{"formula": "Hf2Cr4Ge5", "sg": "Ibam", "xc": "r²SCAN", "electrons per atom (filled shells, Hf 5d)": 3.2, "band centre from the Fermi level (filled shells, Hf 5d) [eV]": -2.84, "electrons per atom (filled shells, Cr 3d)": 5.1, "band centre from the Fermi level (filled shells, Cr 3d) [eV]": -2.25, "electrons per atom (filled shells, Ge 4s)": 1.3, "band centre from the Fermi level (filled shells, Ge 4s) [eV]": -9.43}
{"formula": "intermetallic La8CuZn2", "sg": "No. 12", "xc": "r²SCAN", "mean Bader charge (La) [e]": 0.60, "mean Bader charge (Cu) [e]": -1.63, "mean Bader charge (Zn) [e]": -1.57}
{"formula": "shandite-type Pd3Pb2S2", "xc": "r2SCAN + SOC", "remark": "The undoped crystal's own electrons and holes change the coefficient by 10 μV/K or more up to 10²¹ per cm³ at 300 K, up to 10²¹ at 600 K and up to 10²¹ at 900 K, and the second set's often at heavier doping and lower temperature too. Those values, of which some even have their sign reversed, hang on the overlap, and on giving electrons and holes the same relaxation time. r2SCAN can close a real gap", "undoped carriers of each sign (300 K) [per cm³]": 3.5e+20, "undoped carriers of each sign (600 K) [per cm³]": 5.6e+20, "undoped carriers of each sign (900 K) [per cm³]": 7.9e+20}
{"formula": "coesite (SiO2)", "sg": "C2/c", "case": "at 300 K", "xc": "r²SCAN", "median free path (heat carriers) [nm]": 35, "median speed (heat carriers) [km/s]": 3.7, "median lifetime (heat carriers) [ps]": 9.6}
{"formula": "Ta2SnO6", "sg": "C2/m", "case": "(110) surface, 7.1 Å film", "xc": "r²SCAN", "remark": "doubtful: the cells may differ in a second way, such as a distortion that only some of them made, so their differences needn't come from the stated change", "surface energy [J/m2]": 0.55}
{"formula": "Rb2Cd3Cl8", "sg": "C2/m", "xc": "r2SCAN+rVV10 shifted to the HSE06 gap", "refractive index at 589 nm (along a)": 1.70, "refractive index at 589 nm (perpendicular to the ab plane)": 1.71, "refractive index at 589 nm (along b)": 1.71}
{"formula": "intermetallic SmCuCd", "sg": "No. 189", "xc": "r²SCAN", "states at the Fermi level per eV per atom of its element (Sm 5d)": 1.25, "states at the Fermi level per eV per atom of its element (Cu 3d)": 0.089, "states at the Fermi level per eV per atom of its element (Cd 4d)": 0.011}
{"formula": "Ba2YGaO5 (barium yttrium gallium oxide)", "sg": "No. 14", "xc": "r²SCAN", "gap slope with pressure [meV/GPa]": 94.3, "calculated gap slope with log volume [eV]": -7.13, "hydrostatic bulk modulus [GPa]": 75.6}